Calculated properties

r2SCAN predicts that tetragonal Sn3Pt4YBa2 (No. 115) has a Drude plasma energy ħΩ_p of 3.36 eV, a r.m.s. Fermi speed of 4.86 ×10⁵ m/s, a ρ0λ product of 22.3 ×10⁻¹⁶ Ω m², an ωp,min of 2.27 eV, a maximum plasma frequency of 3.79 eV and a ρλ product along the best axis of 17.5 ×10⁻¹⁶ Ω m².
r2SCAN+rVV10 gives tetragonal NbAs(001) grown on rhombohedral GeTe(11-20) a shortest nearest-neighbor distance across the interface of 2.54 Å.
r2SCAN+rVV10 with HSE06 band edges gives fcc Ni(100) on top of cubic CaO(100) (remark: this method failed a lab check: a barrier's change between two metals on one substrate) a Schottky barrier height for electrons of 2.12 eV and a Schottky barrier height for holes of 3.19 eV.
r2SCAN gives CoW deposited on a-Al2O3 (remark: a learned potential made the glass; this method failed a lab check: effective work function on HfO₂) an effective work function of the metal on the dielectric of 4.165 eV.
a learned potential gives amorphous Se-Sb-Ga (19 at.% Sb and 13 at.% Ga, balance Se) a mass density ρm of 4.948 g/cm³ and a total atom concentration of 34.688 atoms/nm³.
MACE-MPA-0 (machine-learned potential) predicts that V4Fe2NiPtSn4 (I-4) has a formation energy per atom of -0.09 eV atom⁻¹.
PBEsol predicts that hexagonal InPdSr (No. 189) has a K0 of 61 GPa.
r2SCAN gives monoclinic NbAlO4 (No. 13) a valence-band separation Ev1 − Ev2 of 0.00 eV.
r2SCAN predicts that BaGeN (C2/m) has a Drude plasma energy ħΩ_p of 1.03 eV, a r.m.s. Fermi speed of 2.58 ×10⁵ m/s, a ρ0λ product of 132 ×10⁻¹⁶ Ω m², an ωp,min of 0.50 eV, a maximum plasma frequency of 1.41 eV and a ρλ product along the best axis of 76.6 ×10⁻¹⁶ Ω m².
r2SCAN+rVV10 gives cubic ThN(111) grown on wurtzite-stannite Cu2HgSiS4(010) (remark: this method failed a lab check: work of separation) a work of separation (WoS) of 2.73 J/m2.
r2SCAN predicts that cubic Pd3Li2B (No. 212) has a Bader partial charge averaged over Li sites of 0.86 e, a Bader partial charge averaged over Pd sites of -0.60 e and a Bader partial charge averaged over B sites of 0.07 e.
PBEsol predicts that triclinic Fe2La2SiGe3 (No. 1) has a cell volume per atom of 18.4 Å^3/atom.